{"compound": "Na2CuFe3O8", "space_group": "C2/m", "method": "r2SCAN", "largest atomic moment [μB]": 3.87, "magnetisation [T]": 0.51, "size of the spin polarisation at Fermi level [%]": 71, "lead of parallel spins over the best other order [meV per magnetic atom]": -38.2}
{"compound": "MnCl", "space_group": "Cmcm", "method": "r2SCAN+U+rVV10", "largest atomic moment [μB]": 4.51, "magnetisation [T]": 0.00, "lead of parallel spins over the best other order [meV per magnetic atom]": -223}
{"compound": "KGdSnTe4", "space_group": "P21", "method": "r2SCAN+rVV10", "remark": "the magnetic order is undecided", "largest atomic moment [μB]": 7.05, "magnetisation [T]": 0.00, "lead of parallel spins over the best other order [meV per magnetic atom]": 0.0}
{"compound": "VW4C4N", "space_group": "P3m1", "method": "r2SCAN", "largest atomic moment [μB]": 0.13, "magnetisation [T]": 0.01, "size of the spin polarisation at Fermi level [%]": 18, "lead of parallel spins over the best other order [meV per magnetic atom]": 3}
{"compound": "Fe3Co3Ge2", "space_group": "P-4m2", "method": "r2SCAN+rVV10", "largest atomic moment [μB]": 2.94, "magnetisation [T]": 1.44, "size of the spin polarisation at Fermi level [%]": 34, "lead of parallel spins over the best other order [meV per magnetic atom]": 220}
{"compound": "TlFeMoF6", "space_group": "I-4m2", "method": "r2SCAN+U", "largest atomic moment [μB]": 3.47, "magnetisation [T]": 0.00}
{"compound": "ThFe8Ga4", "space_group": "I4/mmm", "method": "r2SCAN", "largest atomic moment [μB]": 2.76, "magnetisation [T]": 1.23, "size of the spin polarisation at Fermi level [%]": 6, "lead of parallel spins over the best other order [meV per magnetic atom]": 190}
{"compound": "Mn3Ni4As3", "space_group": "I-4m2", "method": "r2SCAN", "largest atomic moment [μB]": 3.84, "magnetisation [T]": 1.03, "size of the spin polarisation at Fermi level [%]": 29, "lead of parallel spins over the best other order [meV per magnetic atom]": 95}
{"compound": "NaLa2CoO6", "space_group": "P21/c", "method": "PBE", "largest atomic moment [μB]": 1.23, "magnetisation [T]": 0.18, "size of the spin polarisation at Fermi level [%]": 100, "lead of parallel spins over the best other order [meV per magnetic atom]": 21.2}
{"compound": "spinel Co2MnS4", "method": "PBE", "largest atomic moment [μB]": 3.43, "magnetisation [T]": 0.00, "lead of parallel spins over the best other order [meV per magnetic atom]": -180}
{"compound": "Zr3Co4Sn3", "space_group": "Imm2", "method": "r2SCAN+rVV10", "largest atomic moment [μB]": 1.44, "magnetisation [T]": 0.00, "size of the spin polarisation at Fermi level [%]": 0.0}